First-principles data

When GdThB8 (Cmmm) is calculated with DFT (r2SCAN), the average Bader volume of Gd is 15.8 Å³, the average Bader volume of Th is 19.5 Å³ and the average Bader volume of B is 8.8 Å³.

We ran DFT (r2SCAN) on ZnCuPtPd (F-43m, cubic) and found that its average Bader volume of Pd is 15.4 Å³, its average Bader volume of Pt is 18.3 Å³, its average Bader volume of Cu is 10.5 Å³ and its average Bader volume of Zn is 10.2 Å³.

When NpBi2K3S6 (C2/m, monoclinic) is calculated with r2SCAN+rVV10, the average Bader volume of K is 20.9 Å³, the average Bader volume of Bi is 22.3 Å³, the average Bader volume of Np is 21.4 Å³ and the average Bader volume of S is 32.4 Å³.

When PdRhYLa (F-43m, cubic) is calculated with DFT (r2SCAN), the average Bader volume of La is 20.8 Å³, the average Bader volume of Y is 15.8 Å³, the average Bader volume of Rh is 27.1 Å³ and the average Bader volume of Pd is 25.4 Å³.

We ran DFT (r2SCAN) on UPm2Ca3N6 (C2/m, monoclinic) and found that its average Bader volume of Ca is 12.7 Å³, its average Bader volume of Pm is 16.7 Å³, its average Bader volume of U is 15.2 Å³ and its average Bader volume of N is 16.6 Å³.

We ran DFT (r2SCAN) on Bi2AgPd9 (P4/mmm, tetragonal) and found that its average Bader volume of Pd is 16.4 Å³, its average Bader volume of Ag is 15.5 Å³ and its average Bader volume of Bi is 18.4 Å³.

When CuTbSb2 (P4/nmm, tetragonal) is calculated with DFT (r2SCAN), the average Bader volume of Tb is 17.9 Å³, the average Bader volume of Cu is 14.9 Å³ and the average Bader volume of Sb is 29.3 Å³.

We ran DFT (r2SCAN) on AuV3N (Imma, orthorhombic) and found that its average Bader volume of V is 10.5 Å³, its average Bader volume of Au is 22.0 Å³ and its average Bader volume of N is 9.7 Å³.

We ran r2SCAN+rVV10 on GaIn4S6 (Cc, monoclinic) and found that its average Bader volume of In is 21.4 Å³, its average Bader volume of Ga is 12.3 Å³ and its average Bader volume of S is 30.1 Å³.

When Al2Ba3Si2 (Immm, orthorhombic) is calculated with DFT (r2SCAN), the average Bader volume of Ba is 31.2 Å³, the average Bader volume of Al is 20.8 Å³ and the average Bader volume of Si is 43.1 Å³.

We ran r2SCAN+rVV10 on MoCs6P4 (P6_3mc, hexagonal) and found that its average Bader volume of Cs is 39.4 Å³, its average Bader volume of Mo is 16.9 Å³ and its average Bader volume of P is 39.0 Å³.

We ran DFT (r2SCAN) on W6VTa3 (P2_1/m, monoclinic) and found that its average Bader volume of Ta is 14.4 Å³, its average Bader volume of V is 10.4 Å³ and its average Bader volume of W is 18.0 Å³.

We ran r2SCAN+rVV10 on HfAg4Se4 (I-42m, tetragonal) and found that its average Bader volume of Ag is 23.3 Å³, its average Bader volume of Hf is 14.7 Å³ and its average Bader volume of Se is 30.2 Å³.

When Ga2Au4Na (P2_1/c, monoclinic) is calculated with DFT (r2SCAN), the average Bader volume of Na is 8.7 Å³, the average Bader volume of Au is 22.8 Å³ and the average Bader volume of Ga is 14.1 Å³.

We ran DFT (r2SCAN) on Pd9InSb2 (P4/mmm) and found that its average Bader volume of Pd is 16.1 Å³, its average Bader volume of In is 14.9 Å³ and its average Bader volume of Sb is 17.0 Å³.

When RbBe2BO3F2 (R-3c, rhombohedral) is calculated with DFT (r2SCAN), the average Bader volume of Rb is 26.3 Å³, the average Bader volume of Be is 1.3 Å³, the average Bader volume of B is 1.7 Å³, the average Bader volume of O is 15.3 Å³ and the average Bader volume of F is 17.1 Å³.

We ran DFT (r2SCAN) on Ga5AgS8 (P-42m, tetragonal) and found that its average Bader volume of Ag is 22.7 Å³, its average Bader volume of Ga is 12.6 Å³ and its average Bader volume of S is 27.5 Å³.

We ran r2SCAN+rVV10 on C6H12Cl6N8O2P6 (P-1) and found that its average Bader volume of C is 8.1 Å³, its average Bader volume of H is 6.3 Å³, its average Bader volume of P is 3.9 Å³, its average Bader volume of O is 14.5 Å³, its average Bader volume of N is 17.3 Å³ and its average Bader volume of Cl is 31.0 Å³.

When Cs3AgPo (P63/m) is calculated with r2SCAN+rVV10, the average Bader volume of Cs is 45.1 Å³, the average Bader volume of Ag is 40.6 Å³ and the average Bader volume of Po is 69.1 Å³.

We ran DFT (r2SCAN) on Mg2C (Fm-3m, cubic) and found that its average Bader volume of Mg is 5.7 Å³ and its average Bader volume of C is 28.5 Å³.

When Ni3Te4 (Fd-3m, cubic) is calculated with DFT (r2SCAN), the average Bader volume of Ni is 13.6 Å³ and the average Bader volume of Te is 27.7 Å³.

When Ca3Cu2NiP4O16 (P2_1, monoclinic) is calculated with r2SCAN+U, the average Bader volume of Ca is 12.2 Å³, the average Bader volume of Cu is 10.2 Å³, the average Bader volume of Ni is 9.3 Å³, the average Bader volume of P is 2.8 Å³ and the average Bader volume of O is 15.0 Å³.

We ran r2SCAN+U on CoW3P6O24 (R3, rhombohedral) and found that its average Bader volume of Co is 9.0 Å³, its average Bader volume of W is 9.2 Å³, its average Bader volume of P is 2.8 Å³ and its average Bader volume of O is 16.1 Å³.

When Mg5NpN5 (C2/m) is calculated with DFT (r2SCAN), the average Bader volume of Mg is 5.4 Å³, the average Bader volume of Np is 14.2 Å³ and the average Bader volume of N is 17.0 Å³.

When Rh2NiZr3 (Cmmm, orthorhombic) is calculated with DFT (r2SCAN), the average Bader volume of Zr is 13.9 Å³, the average Bader volume of Ni is 17.9 Å³ and the average Bader volume of Rh is 21.9 Å³.

We ran DFT (r2SCAN) on YSF (R-3m) and found that its average Bader volume of Y is 13.6 Å³, its average Bader volume of S is 31.6 Å³ and its average Bader volume of F is 13.3 Å³.

When Na2UI6 (R-3) is calculated with r2SCAN+rVV10, the average Bader volume of Na is 10.0 Å³, the average Bader volume of U is 21.8 Å³ and the average Bader volume of I is 52.1 Å³.

When In4PdRh2 (I4/mmm, tetragonal) is calculated with DFT (r2SCAN), the average Bader volume of Rh is 19.5 Å³, the average Bader volume of Pd is 19.2 Å³ and the average Bader volume of In is 18.3 Å³.

When Mn4Ti5Mg (P4/mmm, tetragonal) is calculated with DFT (r2SCAN), the average Bader volume of Mg is 9.7 Å³, the average Bader volume of Ti is 12.1 Å³ and the average Bader volume of Mn is 18.4 Å³.

When Al4Rh5Ti (P4/mmm, tetragonal) is calculated with DFT (r2SCAN), the average Bader volume of Ti is 9.7 Å³, the average Bader volume of Rh is 21.1 Å³ and the average Bader volume of Al is 5.0 Å³.

We ran r2SCAN+rVV10 on C6H5OF (P2_1, monoclinic) and found that its average Bader volume of C is 10.3 Å³, its average Bader volume of H is 5.3 Å³, its average Bader volume of O is 15.5 Å³ and its average Bader volume of F is 15.3 Å³.

We ran DFT (r2SCAN) on Sn2Ga2S5 (Pna2_1, orthorhombic) and found that its average Bader volume of Ga is 12.5 Å³, its average Bader volume of Sn is 25.2 Å³ and its average Bader volume of S is 28.5 Å³.